DFT results

formula & symmetry & theory & result \\
\hline
Be(OH)2 & P212121 & r2SCAN & maximum Pockels coefficient r_max 0.66 pm/V; maximum electro-optic figure of merit n³r 2.48 pm/V; maximum electro-optic figure of merit n³r/ε (ε along the field) 0.53 pm/V \\
NaCsS & No. 187 & PET-OMAD-S (machine-learned potential) & lowest zone-center optical phonon frequency (negative if imaginary) 71.55 cm^-1 \\